Q: What does r2SCAN+rVV10 give for I4/mmm Mn3Ga(001) on Pm-3m KNiF3(100)?
A: The shortest distance across is 2.14 Å and the interface dipole is 0.19 eV.

Task: estimate the r2SCAN meta-GGA result for a HgTl₂GeTe₄(100) slab (I4̄2m, no. 121) (d_slab = 4.2 Å).
Answer: surface electron affinity 4.4 eV

Q: What does r2SCAN meta-GGA give for a ZrSrP₂(101̄4) slab (R3̄m, no. 166) (outermost layer P, subsurface SrZr)?
A: The work function is 3.8 eV.

Q: What does r2SCAN+rVV10 with HSE06 band edges give for an interstitial H atom in ordered ZnTe₀.₅Se₀.₅ (P4̄m2, no. 115) (growth conditions giving the lowest defect formation energy)?
A: The formation energy with Fermi level at valence band top (charge +1) is 1.03 eV and the formation energy with Fermi level at valence band top (charge -1) is 3.29 eV.

Task: estimate the r2SCAN+rVV10 result for BiCu2GaSe4 (I-42m).
Answer: electron effective mass 0.57 m_e

Q: What does r2SCAN+U give for a configurationally random alloy of Ta₂V₀.₅Cr₀.₅O₆ (P4₂/mnm, no. 136)?
A: The formation energy is -3.0 eV/atom.

Task: estimate the r2SCAN meta-GGA result for Al₂InMgSr (Imm2, no. 44).
Answer: shear modulus 37.4 GPa, Young's modulus 89.3 GPa, Poisson ratio 0.19, density 3.75 g/cm³, hydrostatic bulk modulus 48.6 GPa and universal anisotropy index 0.11

Q: What does r2SCAN meta-GGA give for AuMn₃Ti₄ (P4/mmm, no. 123)?
A: The net spin moment (with spin-orbit coupling) is 1.59 μB per formula unit.

Task: estimate the GGA-PBEsol result for Hg₂MgS₃ (Cc, no. 9) (uniaxially strained by +1.2% along [010]) (remark: without LO-TO splitting).
Answer: highest zone-center phonon 341 cm-1

Q: What does r2SCAN+U shifted to the HSE06 gap give for Ni₂K₃AsO₆ (C2/m, no. 12)?
A: The refractive index at long wavelengths is 1.88, the electronic permittivity is 3.53, the refractive index at 589 nm is 1.91, the birefringence at long wavelengths is 0.071, the birefringence at 589 nm is 0.080 and the Abbe number is 38.

Task: estimate the r2SCAN meta-GGA result for K2ZrF6 (C2/c) (at 300 K).
Answer: cubic forces at classical thermal displacements percent of harmonic 18, four phonon percent of heat carrying phonons scattering 18 and tunnelling percent of conductivity 33

Task: estimate the r2SCAN+U result for HfMnCa₂O₆ (P2₁/c, no. 14).
Answer: formation energy -3.1 eV/atom

Q: What does r2SCAN meta-GGA give for AuAgPd₃Sr (P6̄m2, no. 187)?
A: The volume is 20 Å³/atom.

Task: estimate the r2SCAN meta-GGA result for LiHg3 (P63/mmc).
Answer: interband ε2 (0.5 eV) 63, interband ε2 (0.75 eV) 44, interband ε2 (1 eV) 28, interband ε2 (1.25 eV) 26, interband ε2 (1.5 eV) 32 and interband ε2 (2 eV) 27

Q: What does r2SCAN meta-GGA give for La2Ni3Ga (P63/mmc)?
A: The magnetisation is 0.029 T and the spin polarisation at Fermi level is -18 %.

Task: estimate the PET-OMAD-S (machine-learned potential) result for Si5CGe4 (I-4m2) (+1.2% shear strain between [110] and [001]).
Answer: lowest optical phonon at the zone centre (negative if imaginary) 75.09 cm⁻¹

Q: What does GGA-PBEsol give for Pt2Pd2In (Immm)?
A: The density of states within about 0.2 eV of the Fermi level is 0.836 states/eV per atom.

Task: estimate the r2SCAN meta-GGA result for Mn2Rh3Si (Cmmm).
Answer: formation energy -0.7 eV/atom

Q: What does r2SCAN meta-GGA give for Cu₃Pr₃Sb₄ (I4̄3d, no. 220)?
A: The mean Bader charge (Pr) is 1.56 e, the mean Bader charge (Cu) is -0.38 e and the mean Bader charge (Sb) is -0.88 e.

Task: estimate the GGA-PBEsol result for PtVGe (P2₁/m, no. 11) (+4.5% biaxial strain in (100), no Poisson relaxation) (remark: without LO-TO splitting).
Answer: highest zone-center phonon 263 cm-1

Q: What does r2SCAN+rVV10 shifted to the HSE06 gap give for CdHgAsBr (Pmma, no. 51)?
A: The refractive index at 589 nm (along a) is 2.85, the refractive index at 589 nm (along b) is 2.89 and the refractive index at 589 nm (along c) is 2.72.

Q: What does r2SCAN with spin–orbit coupling give for valence-band holes in cesium platinide (P6₃/mmc, no. 194) (remark: The undoped crystal's own electrons and holes change the coefficient by 10 μV/K or more up to 10¹⁸ per cm³ at 900 K, and the second set's often at heavier doping and lower temperature too. Those values hang on the gap, and on giving electrons and holes the same relaxation time. HSE06 gives these bands a gap of 2.17 eV; The holes are so heavy that they may hop rather than move in bands, which the calculation assumes)?
A: The highest power factor over relaxation time (300 K) is 13 ×10¹⁰ W/(m K² s), the highest power factor over relaxation time (600 K) is 14 ×10¹⁰ W/(m K² s) and the highest power factor over relaxation time (900 K) is 13 ×10¹⁰ W/(m K² s).

Q: What does r2SCAN+U give for a VGaInF₆(0001) slab (P312, no. 149) (outermost layer a half-occupied layer of In, subsurface 3 F)?
A: The surface energy is 0.1 J/m2.

Q: What does r2SCAN meta-GGA give for RuNiFeNb (Pmmm, no. 47)?
A: The log moment slope with log volume is 1.26 and the hydrostatic bulk modulus is 214 GPa.